First-principles data

At the r2SCAN+rVV10 level, Bi2OF4 [Cmcm, No. 63] shows a shear elastic modulus of 34 GPa and an elastic modulus of 91 GPa.
According to DFT-r2SCAN, TiAuAl [P63/mmc] has a shear elastic modulus of 63 GPa and an elastic modulus of 164 GPa.